{"compound": "orthorhombic ThTeF2", "space_group": "Pmmn", "system": "uniaxially strained by -1.6% along [001]", "method": "Hartree-Fock", "lowest Γ-point phonon frequency excluding acoustic modes (imaginary reported as negative) [cm⁻¹]": 63.36}